Simulation summary

Cd2F13LiTe2 [#5] was studied in r²SCAN+D4, where its density equals 4.68 g/cm³.